compound & symmetry & system & theory & remark & result & measured \\
\hline
CoCrP & P$\bar{6}$2m & - & r²SCAN & - & formation energy from the elements -0.54 eV atom⁻¹ & - \\
Sr-Rh-Pd-Al compound Sr$_{2}$RhPdAl$_{4}$ & Amm2, orthorhombic & - & r²SCAN & - & elastic stiffness constant C$_{11}$ 119 GPa; elastic stiffness constant C$_{12}$ 52.1 GPa; elastic stiffness constant C$_{13}$ 30.4 GPa; elastic stiffness constant C$_{22}$ 143 GPa; elastic stiffness constant C$_{23}$ 23.1 GPa; elastic stiffness constant C$_{33}$ 76.9 GPa & - \\
CaGeO$_{3}$ & C2/c & - & r²SCAN & - & E_above_hull 14 meV per atom; cohesive energy 5.42 eV atom⁻¹; crystallographic density D$_{x}$ 3.98 g/cm^3 & CaGeO3 (perovskite, Pnma): density = 5.17 g/cm³ \\
Mg2LuAu2Ga2 & R-3m & - & PET-OMat-S (machine-learned potential) & - & C$_{44}$ 33.71 GPa; Poisson's ratio ν$_{H}$ in the Hill approximation 0.305; speed of sound (longitudinal, polycrystalline) 3.571 km s⁻¹; transverse acoustic velocity v$_{T}$ in polycrystalline form 1.891 km s⁻¹; Debye temperature Θ$_{D}$ from the average sound velocity 232.9 K & - \\
BaCdO2 & P3121 & - & r²SCAN & - & lowest zone-centre optic mode frequency (negative when imaginary) 24.99 cm⁻¹ & - \\
Pt$_{2}$Cu$_{3}$Fe$_{4}$ & Imm2 & - & MACE-MPA-0 (machine-learned potential) & - & volume per atom 13.0 Å3/atom & - \\
melt-quenched amorphous arsenic-antimony-tellurium (38 at.% As, 23 at.% Sb and 39 at.% Te) & - & - & r2SCAN+rVV10 & a learned potential made the glass; its conductivities tend to be high & minimum thermal conductivity at 300 K (Cahill-Pohl model) 0.27 W/m-K; κ$_{min}$ (Cahill-Pohl, high-T limit) 0.27 W/m-K; longitudinal sound speed c$_{L}$ 2.33 km s⁻¹; shear wave velocity 1.26 km s⁻¹ & - \\
TcNa$_{3}$Br$_{7}$ & Cm & - & r2SCAN+rVV10 & - & E(VB) − E(VB−1) in the spin channel of the valence-band maximum 0.11 eV & - \\
Sr4Mg3Ag & P4/mmm & (110) surface, 8.6 Å film & HSE & - & density of states within about 0.2 eV of the Fermi energy 0.748 states/eV per atom & - \\
Au2Ga2Se3S & C2 & at 300 K & r²SCAN & - & lattice heat conductivity 0.88 W/m-K; κ$_{L}$ (isotopically pure) 0.89 W/m-K; lattice thermal conductivity at a crystallite size of 100 nm 0.62 W/m-K; thermal diffusivity α (lattice only) 0.54 mm²/s; constant-volume heat capacity 1.63 MJ/(m³ K); heat-capacity-weighted anharmonic linewidth-to-frequency ratio in percent 2.7 & - \\
Na2Ca3PuS6 & C2/m & - & r²SCAN & - & mean Bader atomic volume of sodium 9.1 Å³; mean Bader atomic volume of calcium 13.3 Å³; mean Bader atomic volume of plutonium 19.0 Å³; mean Bader atomic volume of sulfur 32.8 Å³ & - \\
CaNi4Si2 & I4/mcm & - & r²SCAN & - & 400–700 nm absorption cross section per volume of a sphere in water in the small-particle limit 23 μm²/μm³; 700–1350 nm absorption cross section per volume of a sphere in water in the small-particle limit 6.3 μm²/μm³ & - \\
AlZn$_{3}$Ba$_{4}$ & Pmm2 & - & r²SCAN & - & G 10.9 GPa; Young modulus 28.2 GPa; Poisson's ratio ν 0.30; crystallographic density D$_{x}$ 4.54 g/cm^3; bulk modulus 23.3 GPa; universal anisotropy index (5G_V/G$_{R}$ + K$_{V}$/K$_{R}$ − 6) 0.95 & - \\
AgCuS$_{2}$O$_{8}$ & R$\bar{3}$ & - & r2SCAN+U & - & E_above_hull 78 meV per atom; crystallographic density D$_{x}$ 4.41 g/cm^3 & - \\
Ru$_{3}$Ta$_{2}$Mg & P4/mmm & - & r²SCAN & - & N_5d(E$_{F}$) of Ta in states/(eV·Ta atom) 0.18; N_4d(E$_{F}$) of Ru in states/(eV·Ru atom) 0.19 & - \\
Pt$_{6}$MnSc & P4/mmm & - & r²SCAN & - & magnetization M 0.58 μB per atom & - \\